Within r2SCAN with HSE06 band edges, F(O) in AuAgO2 (P21/c, No. 14) (Δμ from equilibrium with the host's decomposition products) is found to have a defect formation energy E^f for a mid-gap Fermi level of 1.41 eV. Within PBEsol, strontium peroxide (Cmcm, No. 63) (+2% biaxial (001) strain at constant perpendicular cell length) is found to have a lowest Γ-point phonon frequency excluding acoustic modes (imaginary reported as negative) of 106.7 cm⁻¹, an average ε_∞ of 2.807 and a n_avg (long-wavelength limit, mean over directions) of 1.675. IrFe3Ti2 (P63/mmc, No. 194) was studied in r²SCAN, where its width of the hyperbolic frequency range equals 0.00 eV and its average interband dielectric loss factor ε″ over the 800–2500 nm band equals 49. Within a dielectric-dependent hybrid with spin–orbit coupling, the junction between SrSnO3 and PbTiO3, (001) orientation, at the in-plane lattice constant of PbTiO3 is found to have a VBO (SrSnO3 − PbTiO3) of -1.858 eV, a computed E_g(SrSnO3) of 4.632 eV and a computed E_g(PbTiO3) of 2.467 eV. Within HSE06, Ag4Au3Sr2 (Fmmm, No. 69) ([001] axis strained uniaxially by +1.5%) is found to have a computed E_g of 0.00 eV. Within HSE06, Rb2FeNpO6 (Fm-3m) is found to have a computed E_g of 2.42 eV. KNi3AlSi3O10(OH)2 (P1) was studied in r2SCAN+U, where its magnetization equals 0.28 T. CrAg6SiO8 (I41/amd, No. 141) (T = 300 K) was studied in r²SCAN, where its a-axis κ_ph within one 100 nm crystallite equals 0.95 W m-1 K-1, its κ_L ∥ b (within one 100 nm grain) equals 0.95 W m-1 K-1 and its c-axis lattice thermal conductivity of a single 100 nm grain equals 1.1 W m-1 K-1. Within perturbation theory (r2SCAN), BaTe3O7 (P21/c, No. 14) is found to have an AMSET input high-frequency relative permittivity of 4.1. Within r²SCAN, Pt2Mg3Y (Pmc21, No. 26) is found to have a C_abs/V of a small sphere in water (400–700 nm) of 22 μm²/μm³ and a C_abs/V of a small sphere in water (700–1350 nm) of 4.8 μm²/μm³. Within r²SCAN, CuDyGe (P63mc, No. 186) is found to have a real part of the dielectric function at 633 nm of -1.8 and an imaginary relative permittivity (2nk) at 633 nm of 33. Within HSE06 with spin–orbit coupling, GaAs0.3125P0.5Sb0.1875/GaP0.9375Sb0.0625 on GaAs(001) is found to have a CBO (GaP0.9375Sb0.0625 − GaAs0.3125P0.5Sb0.1875) of -0.205 eV, a VBO (GaAs0.3125P0.5Sb0.1875 − GaP0.9375Sb0.0625) of 0.212 eV, a computed E_g(GaAs0.3125P0.5Sb0.1875) of 1.519 eV and a computed E_g(GaP0.9375Sb0.0625) of 1.526 eV. PuU3Cs2O12 (R-3m, No. 166) was studied in r2SCAN+U, where its magnetic moment equals 0.22 μB/atom. Within r²SCAN, caesium periodate (Pnma, No. 62) is found to have a linear pressure coefficient of E_g of -14.5 meV/GPa, a computed change in band gap per unit volumetric strain of 0.24 eV, a computed logarithmic volume derivative of the minimum direct bandgap of 0.23 eV and a bulk modulus under hydrostatic loading of 16.4 GPa. Within r²SCAN, IrFeCaGe2 (I-4m2, No. 119) ((100)-plane biaxial strain: -0.75%) is found to have an electronic DOS in a window of about ±0.2 eV centered on the Fermi energy of 0.532 states/eV per atom, a DOS spin polarization near E_F of -11.12 %, a maximum site-projected spin moment of 2.759 μB, an E_strain of 1.188 meV atom⁻¹ and an avg. in-plane stress (+ = tension) of -1.432 GPa. Within rev-vdW-DF2, a neutral Pt-on-Se antisite (site 2 of 3) in PtSSe (P3m1) (36-atom cell) is found to have an electronic DOS in a window of about ±0.4 eV centered on the Fermi energy of 0.195 states/eV per atom. sodium metasilicate (Cmc21, No. 36) was studied in PBEsol, where its computed E_g equals 3.96 eV. Within r2SCAN+rVV10 with HSE06 band edges, interstitial Al in Al2Se3 (Cc) is found to have a zero-phonon line energy E_ZPL for capture of an electron by the defect with charge +3 of 1.49 eV, a reorganisation energy λ for electron capture by a centre of charge +3 of 0.48 eV, an average phonon energy ⟨ħω⟩ for electron trapping at a defect of charge +3 of 17 meV, a lower-bound Huang-Rhys factor for capture of an electron by the defect with charge +3 of 28.2, a classical nonradiative multiphonon (NMP) barrier for electron capture in charge state +3 of 0.53 eV and an E_em (radiative e⁻ capture, initial charge +3) of 1.01 eV. Within r²SCAN, AuCu6Pt5 (Cmmm, No. 65) is found to have a spectral reflectance R(λ) at 450 nm of 57 %, a spectral reflectance R(λ) at 550 nm of 57 %, a spectral reflectance R(λ) at 633 nm of 65 % and a spectral reflectance R(λ) at 650 nm of 65 %. Within r2SCAN+rVV10 with HSE06 band edges, a film of cubic NaCl(110) on tetragonal AgYTe2(100) is found to have a VBO (NaCl − AgYTe2) of -3.32 eV and a CBO (NaCl − AgYTe2) of 1.93 eV. InPdBa (C2/m, No. 12) was studied in r²SCAN, where its number of 5p electrons per indium atom in filled states equals 2.4 and its centre of gravity of the occupied In 5p states with respect to the Fermi energy equals -1.64 eV. Al4GaSb5 (R3m, No. 160) was studied in PBEsol, where its lowest Γ-point phonon frequency excluding acoustic modes (imaginary reported as negative) equals 34.13 cm⁻¹. Within HSE06 with spin–orbit coupling, holes in molybdenum sulfide selenide (P-3m1, No. 164) is found to have a 600 K Seebeck coefficient when doped to 1e+18 carriers per cubic centimeter of 566 uV/K, a 600 K Seebeck coefficient when doped to 1e+19 carriers per cubic centimeter of 368 uV/K, a 600 K Seebeck coefficient when doped to 1e+20 carriers per cubic centimeter of 178 uV/K and a 600 K Seebeck coefficient when doped to 1e+21 carriers per cubic centimeter of 44 uV/K. a film of hexagonal MoSe2(0001) on orthorhombic GeSe(100) was studied in r2SCAN+rVV10 with HSE06 band edges, where its VBO (MoSe2 − GeSe) equals -0.485 eV and its CBO (MoSe2 − GeSe) equals -0.415 eV.